First-principles data

## HfNb2C2N (Immm, orthorhombic)
DFT (r2SCAN) results
unit-cell volume (Z = 2): 137.8 Å³